DFT results

Compound & Space group & Method & Remark & Result \\
\hline
monoclinic AgZn(SeO$_4$)$_2$ & C2/m, #12 & HSE06, on the structure from r²SCAN & - & high-frequency dielectric constant 3.75 \\
trigonal In$_3$BN$_3$P & P3m1, #156 & PBEsol & without LO-TO splitting & highest-frequency Γ mode without LO–TO splitting 902 cm-1 \\
amorphous Al$_{0.61}$Zr$_{0.25}$Ti$_{0.14}$O$_{1.695}$ & - & r²SCAN+rVV10 & a learned potential made the glass & glass-limit thermal conductivity at 300 K from Cahill's formula 1.3 W/m·K; high-T Cahill-Watson-Pohl minimum thermal conductivity 1.6 W/m·K; longitudinal speed of sound 6.88 km s⁻¹; S-wave velocity 3.74 km s⁻¹ \\
(0 1 0)-oriented orthorhombic InAlF$_4$ surface & Imma, #74 & r2SCAN & - & surface formation energy 0.1 J/m^2 \\
cubic Sr$_4$Pd & Pm-3m, #221 & r2SCAN & - & unscreened plasma energy of the conduction electrons 3.03 eV; lowest plasmon excitation energy 5.16 eV; negative of the ratio of the real to the imaginary part of the permittivity at 633 nm 1.7; α$_s$ (opaque sample) 36 %; VLT (10 nm film) 61 %; interband ε$_2$ averaged over 800–2500 nm 29 \\
orthorhombic Ca$_5$Pd$_6$Sn & Immm, #71 & r2SCAN & - & minimum Pd–Sn interatomic distance 2.81 Å; minimum Ca–Pd interatomic distance 2.92 Å \\
Rb3MnH8 & P63mc & r2SCAN & - & magnetization 0.12 T \\
monoclinic C$_5$H$_8$S$_2$ & P2$_1$/c, #14 & r²SCAN+rVV10 & - & formation energy 0.0 eV atom⁻¹ \\